Simulation summary

At the PBE level, SrNi$_4$Sn$_2$ [I4/mcm, #140] shows a volume of the conventional unit cell of 485.0 Å³ and a number of formula units Z of 4.
At the SevenNet-l3i5+D3(BJ) (machine-learned potential) level, cubic SrHfO3 [Pm-3m] shows a volume of the conventional unit cell (Z = 1) of 69.89 Å³ and a volume per atom of 13.98 Å³.